Simulation summary

DFT-PBEsol predicts that Ti3Co3Cu4 in P3m1 has a formation enthalpy of 0.12 eV/atom.

r2SCAN+U gives SrCa7Co6Fe2O24 in Amm2 a formation enthalpy of -1.96 eV/atom.